Calculated properties

WC gives TaGeSi (P4/nmm) a density of states within about 0.2 eV of the Fermi level of 0.272 states/eV per atom.